Calculated properties

When HgRb₂CsH₅ (I4/mcm) is calculated with r2SCAN, the energy above hull is 0.0 meV/atom, the cohesive energy is 1.81 eV/atom, the density is 4.20 g/cm³ and the formation energy with spin-orbit coupling is -0.232 eV/atom.